DFT results

Task: estimate the r2SCAN+rVV10 with HSE06 band edges result for Sb on Ge's site in Cu2ZnGeTe3S (Cm) (remark: further charges may be stable).
Answer: zero-phonon energy for hole capture at a centre of charge 0 0.27 eV, Franck–Condon shift for hole capture at charge 0 0.09 eV, avg. phonon energy (h⁺ capture at q = 0) 15 meV, lower-bound estimate of the Huang–Rhys parameter S for hole trapping in charge state 0 6.0, classical barrier for nonradiative hole capture in charge state 0 0.09 eV and vertical emission energy for radiative hole capture by the 0 state 0.18 eV